DFT results

CuYTe2 (space group P21/m) by r²SCAN+D4 => total spin moment per formula unit 0.00 μB
AuCuI2 (space group C2/m) by r²SCAN+rVV10 => total spin moment per formula unit 0.00 μB